Calculated properties

[r2SCAN+rVV10] CuPSe₃ (space group R3̄, rhombohedral): distance to the convex hull = 5 meV atom⁻¹, energy of cohesion = 3.28 eV per atom, D(EF) = 0.53 per eV per atom, band value of the electronic specific heat coefficient = 6.25 mJ/(mol K²), ρ = 5.07 g/cm3